Simulation summary

Crystal	Symmetry	Functional	Result
Ge1 In1 Rh2 Sr1	P4/nmm	r²SCAN	volume of the unit cell 201.1 Å³; number of atoms in the cell 10; volume per atom 20.11 Å³
PdSi26C27	F-43m	r²SCAN	unit cell volume (Z = 4) 2257 Å³; volume per atom 10.45 Å³
Cd3 Sc1	P6$_3$/mmc	r²SCAN	unit cell volume 168.7 Å³; number of atoms in the cell 8
Al4 Ba1 Rh1	Pmma	r²SCAN	unit cell volume (12 atoms) 258.8 Å³; volume per atom 21.57 Å³
La2Y2BiSb	Imma	HSE06	cell volume V 764.0 Å³; number of atoms in the cell 24
Cl4 Li2 Zn1	Cmmm	r²SCAN	cell volume (Z = 2) 267.7 Å³; volume per atom 19.12 Å³
zinc-blende ZnS	-	GGA-PBEsol	unit cell volume (8 atoms) 153.6 Å³
Br4 Co1 Cu1 Se2	C2	r2SCAN+rVV10	unit cell volume (Z = 2) 389.8 Å³; volume per atom 24.36 Å³